{"formula": "Sr2NiCuAs2", "sg": "P-6m2", "xc": "MACE-MPA-0 (machine-learned potential)", "E_f [eV atom⁻¹]": -0.8}
{"formula": "BaHfF6", "sg": "Cmme", "xc": "PET-MAD-S 1.6 (machine-learned potential)", "E_f [eV atom⁻¹]": -4.2}
{"formula": "ordered W0.5Mo0.5Te2", "sg": "Amm2", "xc": "LDA", "remark": "doubtful: it includes the strain energy of another functional's geometry", "E_f [eV atom⁻¹]": -0.2}
{"formula": "C9H14Br4", "sg": "P-1", "xc": "r²SCAN+rVV10", "E_f [eV atom⁻¹]": -0.1}
{"formula": "La2MgAu4Ga3", "sg": "P-4m2", "xc": "r2SCAN", "E_f [eV atom⁻¹]": -0.7}
{"formula": "BaSrTaNbO7", "sg": "P1", "xc": "r2SCAN", "E_f [eV atom⁻¹]": -3.1}
{"formula": "PtGa5", "sg": "P21/m", "xc": "r2SCAN", "E_f [eV atom⁻¹]": -0.3}
{"formula": "Cs2CoAuI6", "sg": "Fmmm", "xc": "r²SCAN+U+rVV10", "E_f [eV atom⁻¹]": -0.8}